First-principles data

Formula, Space group, Case, Theory, Strain normal to the (11-20) plane [%]
trigonal Cs2PuCl6 (dicesium hexachloroplutonate), P-3m1, "(11-20) biaxial strain, ε = +1.6%", PBEsol, -0.901